Calculated properties

Formula	Symmetry	Method	Result
Ba2GaHP4O14	P-1	r2SCAN+rVV10	cell volume 272.6 Å³; number of formula units Z 1
tetragonal InBaP	P4/nmm, tetragonal	PBEsol	cell volume 190.0 Å³; number of formula units Z 2
cubic RbSbF$_6$	Fm-3m, cubic	PBEsol	cell volume (32 atoms) 815.5 Å³
wurtzite CdS	P6$_3$mc, hexagonal	MS2	cell volume (4 atoms) 101.7 Å³; volume per atom 25.42 Å³